formula	space group	functional	result
Cs20Ag2Cu8GeNb8MoTe40	#5	r2SCAN	cell volume V (Z = 2) 6539 Å³; volume per atom 40.87 Å³
CdHg2Be2Te5	#160	PET-OMAD-S (machine-learned potential)	cell volume V (hexagonal axes) 879.0 Å³; number of atoms in the cell 30